Simulation summary

At the r2SCAN+U level, monoclinic AgMnAs2O7 [C2, monoclinic] (remark: has imaginary modes; may be too low, without LO-TO splitting) shows a phonon cut-off frequency ν_max of 913 cm⁻¹. According to r2SCAN+rVV10, Sn2PO4 [C2] (remark: has imaginary modes; may be too low, without LO-TO splitting) has a phonon cut-off frequency ν_max of 1028 cm⁻¹. According to r²SCAN, hexagonal CaAuSb [P6_3/mmc, hexagonal] (remark: has imaginary modes; may be too low, without LO-TO splitting) has a phonon cut-off frequency ν_max of 207 cm⁻¹. According to r2SCAN+rVV10, monoclinic Ag2HgSiTeS3 [Cm, monoclinic] has a phonon cut-off frequency ν_max of 532 cm⁻¹, a frequency of the uppermost LO branch as q → 0 of 532 cm⁻¹, an average phonon frequency ⟨ω⟩ of 178 cm⁻¹, a Debye temperature from the mean phonon frequency of 342 K, a largest phonon DOS gap of 93 cm⁻¹ and a zero-point vibrational energy (ZPVE) of 33.1 meV per atom. At the r²SCAN level, monoclinic LiPrO2 [P2_1/c, monoclinic] shows a phonon cut-off frequency ν_max of 667 cm⁻¹, a frequency of the uppermost LO branch as q → 0 of 667 cm⁻¹, an average phonon frequency ⟨ω⟩ of 321 cm⁻¹, a Debye temperature from the mean phonon frequency of 615 K, a largest phonon DOS gap of 17 cm⁻¹ and a zero-point vibrational energy (ZPVE) of 59.6 meV per atom. At the r²SCAN level, monoclinic GeNb2O6 [Cc, monoclinic] shows a phonon cut-off frequency ν_max of 935 cm⁻¹, a frequency of the uppermost LO branch as q → 0 of 925 cm⁻¹, an average phonon frequency ⟨ω⟩ of 357 cm⁻¹, a Debye temperature from the mean phonon frequency of 684 K, a largest phonon DOS gap of 0 cm⁻¹ and a zero-point vibrational energy (ZPVE) of 66.3 meV per atom. At the r²SCAN level, orthorhombic Na4P3 [Cmcm, orthorhombic] shows a phonon cut-off frequency ν_max of 480 cm⁻¹, an average phonon frequency ⟨ω⟩ of 182 cm⁻¹, a Debye temperature from the mean phonon frequency of 349 K, a largest phonon DOS gap of 128 cm⁻¹, a zero-point vibrational energy (ZPVE) of 33.9 meV per atom and a cV(298 K) of 0.875 kJ/(kg K). At the r2SCAN+U level, AlVMoO6 [P42nm] shows a phonon cut-off frequency ν_max of 839 cm⁻¹, an average phonon frequency ⟨ω⟩ of 415 cm⁻¹, a Debye temperature from the mean phonon frequency of 796 K, a largest phonon DOS gap of 17 cm⁻¹, a zero-point vibrational energy (ZPVE) of 77.1 meV per atom and a cV(298 K) of 0.593 kJ/(kg K).